## GeSiC2 (space group R3m)
PET-OMAD-S (machine-learned potential) results
unit-cell volume (hexagonal axes): 133.3 Å³
number of formula units Z: 3

## hexagonal zinc telluride (space group P63mc)
DFT (PBEsol) results
volume of the unit cell (Z = 2): 111.7 Å³

## lanthanum cobaltate (space group R-3c)
DFT (PBE) results
conventional cell volume (hexagonal axes): 338.9 Å³
number of atoms in the cell: 30

## β-plumbous fluoride
DFT (PBEsol) results
unit-cell volume: 204.5 Å³
number of atoms in the cell: 12

## Ba2HoSbO6 (space group Fm-3m)
MACE-MPA-0 (machine-learned potential) results
remark: not the ground state
unit cell volume: 613.2 Å³
number of atoms in the cell: 40

## bcc elemental iron
MACE-MPA-0 (machine-learned potential) results
unit cell volume (2 atoms): 23.80 Å³
volume per atom: 11.90 Å³

## MnPt5Ga4 (space group P4/mmm)
MACE-MPA-0 (machine-learned potential) results
conventional cell volume: 151.8 Å³
number of atoms in the cell: 10

## YZnAl (space group P63/mmc)
DFT (PBEsol) results
unit-cell volume: 119.9 Å³
number of atoms in the cell: 6
volume per atom: 19.99 Å³

## TiPtSi (space group Pnma)
SevenNet-l3i5 (machine-learned potential) results
volume of the conventional unit cell: 180.0 Å³
number of atoms in the cell: 12

## C13H20O3 (space group P-1)
r²SCAN+rVV10 results
cell volume: 554.4 Å³
number of formula units Z: 2

## Ca3Fe3SbSi2O14 (space group P321)
r²SCAN+U results
unit-cell volume (Z = 1): 290.3 Å³

## VAl (space group P21/m)
DFT-LDA results
cell volume V: 54.22 Å³
number of atoms in the cell: 4
volume per atom: 13.56 Å³